crystal, space group, method, result
calcium palladium germanide Ca3Pd4Ge4, #217, r2SCAN, interband ε2 (0.5 eV) 56; interband ε2 (0.75 eV) 30; interband ε2 (1 eV) 16; interband ε2 (1.25 eV) 16; interband ε2 (1.5 eV) 26; interband ε2 (2 eV) 16
calcium tin phosphide Ca2SnP, #63, r2SCAN+rVV10, interband ε2 (0.5 eV) 6.1; interband ε2 (0.75 eV) 9.0; interband ε2 (1 eV) 11; interband ε2 (1.25 eV) 11; interband ε2 (1.5 eV) 11; interband ε2 (2 eV) 15
intermetallic La2Pt4Sn3Bi, #115, r2SCAN, interband ε2 (3 eV) 9.8; interband ε2 (5 eV) 8.4
strontium palladium phosphide SrPd4P2, #65, r2SCAN, interband ε2 (0.5 eV) 68; interband ε2 (0.75 eV) 51; interband ε2 (1 eV) 31; interband ε2 (1.25 eV) 25; interband ε2 (1.5 eV) 16; interband ε2 (2 eV) 14
intermetallic YNb6Sn6, #71, r2SCAN, interband ε2 (0.5 eV) 59; interband ε2 (0.75 eV) 51; interband ε2 (1 eV) 43; interband ε2 (1.25 eV) 32; interband ε2 (1.5 eV) 27; interband ε2 (2 eV) 19
Sr2Y2Sn2O, I4/mmm, r2SCAN, interband ε2 (3 eV) 7.5; interband ε2 (5 eV) 7.0
intermetallic CaInGa, #12, r2SCAN, interband ε2 (0.5 eV) 29; interband ε2 (0.75 eV) 28; interband ε2 (1 eV) 28; interband ε2 (1.25 eV) 24; interband ε2 (1.5 eV) 27; interband ε2 (2 eV) 30
zirconium aluminum carbide ZrAl4C4, #164, r2SCAN, interband ε2 (0.5 eV) 4.3; interband ε2 (0.75 eV) 3.4; interband ε2 (1 eV) 3.8; interband ε2 (1.25 eV) 6.1; interband ε2 (1.5 eV) 6.1; interband ε2 (2 eV) 9.2
strontium silver germanide SrAgGe, #44, r2SCAN, interband ε2 (0.5 eV) 16; interband ε2 (0.75 eV) 8.8; interband ε2 (1 eV) 8.5; interband ε2 (1.25 eV) 9.2; interband ε2 (1.5 eV) 11; interband ε2 (2 eV) 18
Ti2VIn, P4/mmm, r2SCAN, interband ε2 (3 eV) 20; interband ε2 (5 eV) 8.5
intermetallic Sc2ZnIn, #225, r2SCAN, interband ε2 (3 eV) 12; interband ε2 (5 eV) 8.5
Cu3Sn, Cmcm, r2SCAN, interband ε2 (3 eV) 14; interband ε2 (5 eV) 7.0